Simulation summary

CdTe (cadmium telluride) (space group No. 181) / HSE06 + SOC / Seebeck coefficient Sa of the undoped material at 600 K -533 μV K⁻¹ / Seebeck coefficient Sa of the undoped material at 900 K -360 μV K⁻¹ / c-axis Seebeck coefficient αc (undoped, T = 900 K) -172 μV K⁻¹
La4SeBr5 (space group No. 12) / r2SCAN+rVV10 / luminous transmittance of a 10 nm thick film 65 % / width of the photon-energy range with hyperbolic dispersion 0.31 eV / absorptive part ε2 of the interband dielectric function averaged from 800 to 2500 nm 17
Cu3NaO2 (space group No. 72) / Boltzmann equation in the hybrid HSE06 / proportion of κ_lat carried by interband phonon tunnelling at 300 K in HSE06 3.68 % / κph anisotropy ratio (max/min, 300 K, HSE06-BTE) 1.97 / lattice thermal conductivity along the least conductive direction at 300 K (BTE, HSE06) 4.17 W/m·K / HSE06 average phonon linewidth-to-frequency ratio at 300 K 1.8 % / HSE06-BTE ⟨κl⟩ at 300 K 6.39 W/m·K
Zn8Ag (space group No. 139) / r2SCAN / imaginary part of the interband dielectric function at 3 eV 8.3 / imaginary part of the interband dielectric function at 5 eV 2.1
ordered Sb2Se1.5S1.5 (10-1) (space group No. 11), Se-terminated, with Se beneath, from the bulk band edges / r2SCAN+rVV10 / surface electron affinity χ 4.66 eV
Ru3WAl2Ti2 (space group No. 99) / SevenNet-0 (machine-learned potential) / lowest optical phonon frequency at Γ (imaginary shown as negative) 62.87 cm^-1
Rh2CdIn3 (space group Fmmm) / MACE-MPA-0 (machine-learned potential) / Voigt–Reuss–Hill shear modulus 42.70 GPa / VRH Young's modulus 109.2 GPa / maximum zone-centre vibrational frequency of the computational cell 206.8 cm^-1 / mixing energy relative to RhIn2 and RhCd2 in the I4/mcm structure -15.96 meV atom⁻¹ / Poisson's ratio (Hill) 0.279 / aggregate compressional wave velocity VP 4.058 km/s
MoW2Se6 (space group No. 187) / r2SCAN+rVV10 / E(VB) − E(VB−1) 0.03 eV